ErYCBr2 (P3m1) | r2SCAN+rVV10 | unit-cell volume: 116.2 Å³ | number of atoms in the cell: 5
Ta₄ReWTiMn (Pmm2) | r2SCAN meta-GGA | unit-cell volume (24 atoms): 387.5 Å³